We ran HSE06 on AgAsS2 (R-3) and found that its calculated band gap is 2.34 eV. As measured, AgAsS2 (phase not stated) has a band gap of 1.95 eV.

We ran HSE06 on SrPt4As6 (strontium platinum arsenide) (C2/c, no. 15) and found that its calculated band gap is 0.44 eV.

We ran rev-vdW-DF2 on Pb4S2SeTe (P4mm, no. 99) and found that its calculated band gap is 0.52 eV.

When Ag5LiBr2Cl4 (Amm2, no. 38) is calculated with r2SCAN+rVV10, the calculated band gap is 1.64 eV.

When Mn5S8 (manganese sulfide) (C2/m, no. 12) is calculated with HSE06, the calculated band gap is 0.00 eV.

When Ba3Al3N5 (barium aluminum nitride) (P-1, no. 2) is calculated with HSE06, the calculated band gap is 2.80 eV.

When the Hf-Pd compound HfPd7 (I4/mmm, no. 139) is calculated with r²SCAN, the calculated band gap is 0.00 eV.

We ran HSE06 on CaNb2O4 (calcium niobium oxide) (Pbcm, no. 57) and found that its calculated band gap is 2.08 eV.

When Bi3LaGe3Se3S9 (R3c, no. 161) is calculated with r²SCAN, the calculated band gap is 1.66 eV.

We ran HSE06 on Cs3TcN3 (cesium technetium nitride) (C2/m, no. 12) and found that its calculated band gap is 1.75 eV.

We ran r2SCAN+rVV10 on Bi4GeSe7 (P-3m1, no. 164) and found that its calculated band gap is 0.65 eV.

When CsYScI6 (cesium yttrium scandium iodide) (C2, no. 5) is calculated with r2SCAN+rVV10, the calculated band gap is 0.80 eV.

When K3In2Br5 (potassium indium bromide) (I4/mmm, no. 139) (shear strain of +2.25% between the [110] and [001] directions) is calculated with r2SCAN+SOC, the calculated band gap is 2.03 eV.

We ran r2SCANh on CaSe (F-43m) and found that its calculated band gap is 4.21 eV. Experimentally, CaSe (NaCl structure, Fm-3m) has a band gap of 3.85 eV (2 K, indirect, X-Gamma).

We ran HSE06 on the Ti-Mo compound TiMo5 (Cmmm, no. 65) and found that its calculated band gap is 0.00 eV.

When Rb2BaO2 (rubidium barium oxide) (P-3m1, no. 164) is calculated with HSE06, the calculated band gap is 2.41 eV.

When MgAl2(PO4)3 (Cc) is calculated with r²SCAN, the calculated band gap is 0.00 eV.

When CsGeSe2 (C2/m, no. 12) is calculated with HSE06, the calculated band gap is 2.14 eV.

We ran r²SCAN on the Sc-Ta-Co compound Sc2TaCo (Imm2, no. 44) (ε_biax = -1% in the (010) plane) and found that its calculated band gap is 0.00 eV.

We ran HSE06 on the Ni-Pd compound Ni3Pd2 (R-3m, no. 166) and found that its calculated band gap is 0.00 eV.

We ran optB88-vdW on lutetium arsenate (LuAsO4) (I41/amd, no. 141) (external pressure of 6 GPa) and found that its calculated band gap is 3.80 eV.

We ran HSE06 on RbGdFeO3 (rubidium gadolinium iron oxide) (P21/m, no. 11) and found that its calculated band gap is 2.50 eV.

When Rb3Mg2PuBr9 (rubidium magnesium plutonium bromide) (P-3m1, no. 164) is calculated with HSE06, the calculated band gap is 0.90 eV.

When K2PmPuO6 (potassium promethium plutonium oxide) (Fm-3m, no. 225) is calculated with HSE06 (remark: 4f levels left out), the calculated band gap is 3.28 eV.